GeO₁₂Si₄Sn (space group C2, #5) by r2SCAN+D3(BJ)-ATM (remark: doubtful: the cell and its end members may not have kept one structure) => mixing enthalpy with respect to C2 GeSi₂O₆ and C2 SnSi₂O₆ 2.255 meV atom⁻¹